{"formula": "orthorhombic perovskite BaTiO3", "case": "arsenic incorporated on the oxygen sublattice (AsO) (next to 2 Ti), substitution level 1/24", "xc": "PBEsol", "total magnetic moment per cell [μB]": 1, "maximum site-projected spin moment [μB]": 0.363}
{"formula": "SrIr2O6", "sg": "P-31m", "case": "rhodium incorporated on the iridium sublattice (RhIr), substitution level 1/6", "xc": "r2SCAN", "remark": "doubtful: two programs disagree under PBEsol", "total magnetic moment per cell [μB]": 4.119}